DFT results

HfMg2Ti in R3m, rhombohedral was studied in DFT-r2SCAN, where its second-order elastic constant C11 equals 138 GPa, its second-order elastic constant C12 equals 52.0 GPa, its second-order elastic constant C13 equals 19.9 GPa, its second-order elastic constant C33 equals 149 GPa, its second-order elastic constant C44 equals 34.3 GPa and its second-order elastic constant C14 equals -13.5 GPa.
Fe7Ga in I4/mmm, tetragonal was studied in DFT-r2SCAN, where its ε2^inter(0.5 eV) equals 85, its ε2^inter(0.75 eV) equals 61, its ε2^inter(1 eV) equals 46, its ε2^inter(1.25 eV) equals 27, its ε2^inter(1.5 eV) equals 20 and its ε2^inter(2 eV) equals 15.
Within DFT-HSE06, CuFPSr in P4/nmm, tetragonal is found to have an E_form of -1.84 eV per atom.
Within r2SCAN+U, C2FeO6Tl in R-3, rhombohedral is found to have a mh (∥ ab) of 3.7 mₑ and a hole effective mass along [001] of 5.6 mₑ.
C10H2Ag4O8 in P21/c, monoclinic was studied in DFT-r2SCAN, where its r²SCAN energy gap without spin-orbit interaction equals 2.29 eV.
Within r2SCAN, against HSE06's band edges, a chlorine interstitial defect in monoclinic BaO5Si2 is found to have a donor level below the CBM of 4.34 eV, a min(ET − EV, EC − ET) for the deepest defect level of 2.23 eV and an acceptor charge transition level referenced to the VBM of 2.23 eV.
Within HISS+SOC, O12WY6 in R-3, rhombohedral (biaxially strained by -1.5% in the (11-20) plane) is found to have a theoretical energy band gap of 5.10 eV.
Within HSEsol, rock-salt NV (under 16 GPa pressure) is found to have a theoretical energy band gap of 0.00 eV. When NV (NaCl type, Fm-3m) at ambient pressure is measured, the band gap is 0 eV (a metal, no gap).
Ag2AlInTe4 in I-4, tetragonal was studied in r2SCAN+rVV10 and r2SCAN, where its electron Fröhlich coupling constant equals 0.199, its e⁻ polaron binding energy equals 4.5 meV, its effective mass of the electron polaron equals 0.11 mₑ, its αh equals 0.386, its polaron binding energy for holes equals 8.8 meV and its averaged LO-phonon energy ELO equals 23 meV.
Within DFT-r2SCAN, CuFeLaSi2 in I-4m2, tetragonal is found to have a Vzz at the Cu nucleus of 0.09 ×10²¹ V/m², an EFG asymmetry (Cu) of 0.91, a magnitude of CQ(Cu) of 0.485 MHz, a highest-frequency Cu NQR line of 0.274 MHz, a Vzz at the Si nucleus of 3.24 ×10²¹ V/m² and an EFG asymmetry (Si) of 0.64.
EuFeTeO6 in P-31c was studied in r2SCAN+U, where its √⟨u_c²⟩ of Eu at 298 K equals 0.066 angstrom, its 298 K rms displacement ⟨u_⊥c²⟩^(1/2) of europium atoms equals 0.078 angstrom, its √⟨u_c²⟩ of Fe at 298 K equals 0.087 angstrom, its 298 K rms displacement ⟨u_⊥c²⟩^(1/2) of iron atoms equals 0.063 angstrom, its √⟨u_c²⟩ of Te at 298 K equals 0.067 angstrom and its 298 K rms displacement ⟨u_⊥c²⟩^(1/2) of tellurium atoms equals 0.057 angstrom.
Mo2Se2Te4W in P3m1, trigonal was studied in r2SCAN+rVV10, where its distance to the convex hull equals 65 meV atom⁻¹, its cohesive energy of the solid equals 4.32 eV per atom, its density equals 7.82 g cm⁻³ and its energy of formation including the spin-orbit interaction equals -0.330 eV per atom.
Within r2SCAN+rVV10, a film of hexagonal ScB2(0001) on cubic InP(111)A, lattice match 2 (remark: this method failed a lab check: work of separation) is found to have a work per unit area to separate the interface into two free surfaces of 2.60 J/m2.
Within DFT-r2SCAN, Zn5N3 in P-3m1 is found to have a density of 5.83 g cm⁻³, a decomposition energy ΔEd (compound minus competing phases) of 34 meV atom⁻¹, a cohesive energy of the solid of 2.71 eV per atom and a density of states at the Fermi level of 0.15 per eV per atom.
COS in R3m was studied in r2SCAN and r2SCAN+rVV10 (remark: signs depend on the cell's orientation), where its EO coefficient r51 equals 1.78 pm/V, its EO coefficient r13 equals -0.95 pm/V, its EO coefficient r22 equals -0.43 pm/V and its EO coefficient r33 equals 0.34 pm/V.
Within DFT-r2SCAN, AlSb2Ti5 in I4/mcm, tetragonal is found to have a Vzz at the Al nucleus of 0.54 ×10²¹ V/m², an EFG asymmetry (Al) of 0.00, a magnitude of CQ(Al) of 1.93 MHz, a highest-frequency Al NQR line of 0.579 MHz, a Vzz at the Sb nucleus of 12.3 ×10²¹ V/m² and an EFG asymmetry (Sb) of 0.84.
A selenium substitutional on bromine in Br7STa3 in Cm, monoclinic (Wyck. 4b, frac. coords. 0.18 0.25 0.27) was studied in r2SCAN+rVV10 with HSE06 band edges, where its (+1/0) CTL above the VBM equals 0.03 eV, its (+1/0) CTL below the CBM equals 1.55 eV, its (0/−1) CTL above the VBM equals 0.93 eV and its (0/−1) CTL below the CBM equals 0.66 eV.
IrTa in P21/m, monoclinic was studied in DFT-r2SCAN, where its Vzz at the Ta nucleus equals 5.71 ×10²¹ V/m², its magnitude of CQ(Ta) equals 437 MHz and its highest-frequency Ta NQR line equals 88.6 MHz.
Within r2SCAN+D3(BJ), C4H10Br2CuN10 in P-1, triclinic (under 2 GPa pressure) is found to have a lowest Γ-point phonon frequency excluding acoustic modes (imaginary reported as negative) of 66.04 cm^-1.
Hf2Pb3Zr in Cmmm, orthorhombic was studied in rev-vdW-DF2, where its density of states within about 0.2 eV of the Fermi energy equals 0.457 states/eV per atom.
Al4CCl6O in R3m, rhombohedral was studied in r2SCAN+D3(BJ), where its theoretical energy band gap equals 2.79 eV.
The (101) facet of CoFS in P2/m, monoclinic (F termination above S) was studied in DFT-r2SCAN, where its outward displacement of the outermost F atoms relative to the slab centre equals -0.09 angstrom.
Within r2SCAN+rVV10, LiPbInBr4 in P21/m is found to have an E_form of -1.11 eV per atom.
Ba2Se5SnTe in Cmc21, orthorhombic was studied in r2SCAN+rVV10, where its plasma frequency equals 2.78 eV, its √⟨v_F²⟩ equals 8.72 ×10⁵ m/s, its product of electrical resistivity ρ and carrier mean free path λ equals 56.2 ×10⁻¹⁶ Ω m², its minimum plasma frequency equals 0.26 eV, its largest principal value of ωp equals 4.79 eV and its ρ0λ along the best axis equals 19.0 ×10⁻¹⁶ Ω m².
C7H5N in Pc, monoclinic was studied in r2SCAN+rVV10, where its shortest C–H distance equals 1.08 angstrom, its shortest C–C bond length equals 1.21 angstrom and its shortest C–N distance equals 1.33 angstrom.
Within r2SCAN+U, tokyoite (Ba2HMnO9V2) is found to have a Pugh's ratio B/G of 2.10, a speed of sound (longitudinal) of 5.29 km s⁻¹, a speed of sound (transverse waves) of 2.85 km s⁻¹, a vm of 3.18 km s⁻¹, a Debye characteristic temperature of 396 K and a minimum lattice thermal conductivity of 1.1 W/m-K.
MgCuZn11 in C2/m was studied in DFT-r2SCAN, where its second-order elastic constant C44 equals 33.9 GPa, its second-order elastic constant C55 equals 20.2 GPa, its second-order elastic constant C66 equals 13.1 GPa, its second-order elastic constant C15 equals -4.8 GPa, its second-order elastic constant C25 equals -1.2 GPa and its second-order elastic constant C35 equals 4.2 GPa.
Within DFT-r2SCAN, BaAgGa2Ge in Imm2 is found to have a per-atom electron population of the occupied Ba(5p) states of 5.9, a barycentre of the filled part of the Ba 5p band referenced to the Fermi energy of -13.54 eV, a per-atom electron population of the occupied Ag(4d) states of 9.8, a barycentre of the filled part of the Ag 4d band referenced to the Fermi energy of -5.04 eV, a per-atom electron population of the occupied Ga(4s) states of 1.2 and a barycentre of the filled part of the Ga 4s band referenced to the Fermi energy of -6.35 eV.
Within r2SCAN for the defects, against the other code's G0W0 band edges, wurtzite AlN in P63mc, hexagonal is found to have a p-type limit of EF − EV(G0W0) of 0.85 eV and an n-type pinning energy below the G0W0 conduction band minimum of -0.06 eV.
Within DFT-PBEsol, Co3PdTe8 in C2/m (-0.8% uniaxial strain along [010]) is found to have a V/N of 22.2 A^3/atom.
Within DFT-r2SCAN, alpha-HfSe3Sr is found to have a r²SCAN energy gap without spin-orbit interaction of 1.39 eV.
Within r2SCAN+U, Cl6KPuTl2 in P21/c, monoclinic is found to have an E_form of -1.92 eV per atom.